Computed values

rev-vdW-DF2 predicts that FeB-type manganese monoboride (space group Pnma) has a magnetic moment per formula unit of 1.8 μB.